Simulation summary

When Ag2ZnSiS4 (I-4) (-4.5% biaxial strain in the (001) plane) is calculated with HSE, the strain normal to the (001) plane is 6.201 %.